Computed values

## Mg3Cu3As4 [P-43m]
PET-OMAD-S (machine-learned potential) results
unit-cell volume (Z = 1): 195.9 Å³

## Be$_{2}$Al$_{2}$Si$_{2}$P$_{5}$N [P1, triclinic]
DFT-r2SCAN results
unit cell volume: 191.9 Å³
number of atoms in the cell: 12